Calculated properties

1. Hf4N5 [I4/m, tetragonal], spin-orbit: if heavy: Eliashberg theory (on r2SCAN's linear response, with PBEsol's spin-orbit correction) coherence length without defects in r2SCAN, with any correction for spin-orbit coupling 66 nm, spread of the superconducting gap over the Fermi surface in r2SCAN, with any correction for spin-orbit coupling 108 %, product of λ and the phonons' mean square energy in r2SCAN, with any correction for spin-orbit coupling 1002 meV²